Computed values

Br3K5O2 (#127) by r2SCAN+rVV10 -> volume of the unit cell 579.2 Å³, number of atoms in the cell 20